DFT results

When MnLiPO in Pmma, #51 is calculated with r2SCAN-L, the total magnetic moment is 0.00 μB/formula unit. When AlNiCo3Si3 in P1, #1 is calculated with DFT (r2SCAN), the total magnetic moment is 0.00 μB/formula unit. We ran DFT (r2SCAN) on Fe3MnTa2 in R-3m, #166 and found that its total magnetic moment is 7.57 μB/formula unit. We ran DFT (r2SCAN) on Fe5SrAs3 in Cmcm, #63 and found that its total magnetic moment is 0.00 μB/formula unit. We ran DFT (PBE) on RbCs4Cl5 in I4/m, #87 and found that its total magnetic moment is 0.00 μB/formula unit. We ran DFT (r2SCAN) on Au8Cr in I4/mmm, #139 and found that its total magnetic moment is 4.55 μB/formula unit. We ran DFT (r2SCAN) on Ru2SrGe2 in I4/mmm, #139 and found that its total magnetic moment is 0.00 μB/formula unit. When SnAu2BaS5 in C2221, #20 is calculated with DFT (r2SCAN), the total magnetic moment is 0.00 μB/formula unit. When Al8Ir4Eu in I4/mmm, #139 is calculated with PBE+U (remark: another spin order may be lower), the total magnetic moment is 7.03 μB/formula unit. We ran hybrid DFT (HSE06) on PrAuGe in P63mc (remark: other calculations of this phase find no net moment) and found that its total magnetic moment is 2.01 μB/formula unit. When SnAuCsS3 in C2/m, #12 is calculated with r2SCAN+rVV10, the total magnetic moment is 0.00 μB/formula unit. When MnCdS2 in Cm, #8 is calculated with r2SCAN0, the total magnetic moment is 0.00 μB/formula unit. When Be2CaSrO4 in P21, #4 is calculated with r2SCAN+rVV10, the total magnetic moment is 0.00 μB/formula unit. When Ni4PtFeMn4 in P4/m, #83 is calculated with PBEsol+SOC (remark: another spin order may be lower), the total magnetic moment is 20.44 μB/formula unit. When NiCoP4 in P21/c, #14 is calculated with DFT (r2SCAN), the total magnetic moment is 0.00 μB/formula unit. We ran LAK on Ni3Co2Fe3 in Pm, #6 (remark: another spin order may be lower) and found that its total magnetic moment is 14.16 μB/formula unit.